Simulation summary

1. CdIn2Se4 in P-42m: r2SCAN+rVV10 √⟨u²⟩ per Cartesian component for Cd at 0 K 0.047 Å, √⟨u²⟩ per Cartesian component for In at 0 K 0.043 Å, √⟨u²⟩ per Cartesian component for Se at 0 K 0.046 Å
2. monoclinic Sm2OS2 in P21/c: r²SCAN √⟨u²⟩ per Cartesian component for Sm at 0 K 0.033 Å, √⟨u²⟩ per Cartesian component for O at 0 K 0.054 Å, √⟨u²⟩ per Cartesian component for S at 0 K 0.051 Å